{"compound": "Ta2Pd5Ir5", "space_group": "P2/c, monoclinic", "system": "superlattice period 2 + 2", "method": "r²SCAN", "avg. distance from Ir to its 12 NNs [angstrom]": 2.749, "avg. distance from Pd to its 12 NNs [angstrom]": 2.783}